First-principles data

Calculations on NbO₆Re [P2₁, No. 4] with r2SCAN+rVV10 yield a shear modulus of elasticity of 38 GPa and a Young modulus of 92 GPa.

With r2SCAN, we obtain for AgS₄SnY [Imma, No. 74] a shear modulus of elasticity of 21.4 GPa, a Young modulus of 57.7 GPa, a lateral contraction ratio ν of 0.35, a crystal density of 4.40 g/cm³, an incompressibility K of 63.0 GPa and an elastic anisotropy index Aᵁ of 0.91.